formula & space group & method & mean distance from Si to its 4 nearest neighbours [Å] \\
\hline
ordered Sn$_{0.5}$Si$_{2.5}$N$_{4}$ & No. 6 & r2SCAN & 1.753 \\